First-principles data

formula & space group & system & method & remark & result \\
\hline
Al2In2N2PAs & No. 25 & +2% equibiaxial strain in (100) & DFT-HSE06 & - & wavenumber of the lowest-lying optical phonon at the Brillouin zone centre (negative if imaginary) 87.00 cm-1 \\
NbVMo2 & No. 44 & - & PET-OMAD-S (machine-learned potential) & - & wavenumber of the lowest-lying optical phonon at the Brillouin zone centre (negative if imaginary) 187.0 cm-1 \\
CrGa2S4 & No. 164 & (0001) plane strained biaxially by +1.5%, remaining dimensions unchanged & r2SCAN+rVV10 & - & wavenumber of the lowest-lying optical phonon at the Brillouin zone centre (negative if imaginary) -265.7 cm-1 \\
Hf2GaAl & No. 225 & - & DFT-HSE06 & - & wavenumber of the lowest-lying optical phonon at the Brillouin zone centre (negative if imaginary) 110.3 cm-1 \\
SrNiZnAl2 & No. 107 & keeping the SrPtZnAl2 lattice & DFT-r2SCAN & - & wavenumber of the lowest-lying optical phonon at the Brillouin zone centre (negative if imaginary) 111.8 cm-1 \\
KTl2InBr4 & No. 10 & -0.8% equibiaxial strain in (100) & DFT-PBEsol & - & wavenumber of the lowest-lying optical phonon at the Brillouin zone centre (negative if imaginary) 19.19 cm-1; relative permittivity εr (electronic contribution, averaged over directions) 4.901; n_avg (long-wavelength limit, mean over directions) 2.214 \\
Mg2CdZnO4 & No. 115 & ε_[001] = -1%, uniaxial & DFT-r2SCAN & - & wavenumber of the lowest-lying optical phonon at the Brillouin zone centre (negative if imaginary) 80.04 cm-1; relative permittivity εr (electronic contribution, averaged over directions) 3.695; n_avg (long-wavelength limit, mean over directions) 1.922 \\
Hg4SSe2Te & No. 121 & - & PET-MAD-S 1.6+D3(BJ) (machine-learned potential) & - & wavenumber of the lowest-lying optical phonon at the Brillouin zone centre (negative if imaginary) 18.24 cm-1 \\
HfNb2N & No. 129 & +2% equibiaxial strain in (001) & DFT-r2SCAN & - & wavenumber of the lowest-lying optical phonon at the Brillouin zone centre (negative if imaginary) 75.35 cm-1 \\
PtPdIn & C2/m & - & DFT-HSE06 & - & wavenumber of the lowest-lying optical phonon at the Brillouin zone centre (negative if imaginary) 71.21 cm-1 \\
Mn2CoSn & No. 216 & +1% equibiaxial strain in (111) & MACE-MPA-0 (machine-learned potential) & - & wavenumber of the lowest-lying optical phonon at the Brillouin zone centre (negative if imaginary) 142.6 cm-1 \\
D0a NbNi3 & - & -1.6% equibiaxial strain in (010) & DFT-r2SCAN & - & wavenumber of the lowest-lying optical phonon at the Brillouin zone centre (negative if imaginary) 151.1 cm-1 \\
CsInSe2 & No. 119 & keeping the CsInTe2 lattice & DFT-r2SCAN & - & wavenumber of the lowest-lying optical phonon at the Brillouin zone centre (negative if imaginary) 25.43 cm-1 \\
SrW2O6 & C2/m & -1.5% biaxial strain in the (001) plane, other dimensions held & DFT-PBEsol & - & wavenumber of the lowest-lying optical phonon at the Brillouin zone centre (negative if imaginary) 108.0 cm-1 \\
SnGeAs2 & I-42d & - & PET-OMAD-S (machine-learned potential) & doubtful: it relaxed to a cell whose proportions differ from the given one's by over 8% & wavenumber of the lowest-lying optical phonon at the Brillouin zone centre (negative if imaginary) 41.19 cm-1 \\
aluminum niobate & No. 216 & under 8 GPa & r2SCAN+D3(BJ)-ATM & - & wavenumber of the lowest-lying optical phonon at the Brillouin zone centre (negative if imaginary) -158.7 cm-1; relative permittivity εr (electronic contribution, averaged over directions) 2.227; n_avg (long-wavelength limit, mean over directions) 1.492; optical birefringence (extraordinary minus ordinary) 0.000 \\
CdI2-type titanium ditelluride & - & keeping the TaTe2 lattice & r2SCAN+D3(BJ) & - & wavenumber of the lowest-lying optical phonon at the Brillouin zone centre (negative if imaginary) 100.9 cm-1 \\
Mg2SeTe & No. 122 & under 6 GPa & DFT-PBEsol & - & wavenumber of the lowest-lying optical phonon at the Brillouin zone centre (negative if imaginary) 32.16 cm-1; κl,avg (300 K) 1.434 W/mK; in-plane (⊥ c) lattice thermal conductivity at 300 K 1.463 W/mK; κL,c(300 K) 1.377 W/mK; directionally averaged lattice thermal conductivity at 300 K without isotope scattering 1.450 W/mK \\
ZrTi3N2 & No. 74 & - & DFT-PBEsol & - & wavenumber of the lowest-lying optical phonon at the Brillouin zone centre (negative if imaginary) 69.92 cm-1 \\
Nb5In3 & No. 65 & - & DFT-HSE06 & - & wavenumber of the lowest-lying optical phonon at the Brillouin zone centre (negative if imaginary) 110.3 cm-1 \\
TaTi2SiC4 & No. 156 & ε_[0001] = -2.4%, uniaxial & DFT-HSE06 & - & wavenumber of the lowest-lying optical phonon at the Brillouin zone centre (negative if imaginary) 87.74 cm-1 \\
Cd5Se4Te & No. 139 & - & DFT-PBEsol & - & wavenumber of the lowest-lying optical phonon at the Brillouin zone centre (negative if imaginary) 30.62 cm-1 \\
KRb3Cl4F4 & Amm2 & +1.8% shear strain between [001] and [100] & DFT-HSE06 & - & wavenumber of the lowest-lying optical phonon at the Brillouin zone centre (negative if imaginary) 48.12 cm-1 \\
MnP-type nickel germanide & - & -1% equibiaxial strain in (001) & MACE-MPA-0 (machine-learned potential) & - & wavenumber of the lowest-lying optical phonon at the Brillouin zone centre (negative if imaginary) 95.56 cm-1 \\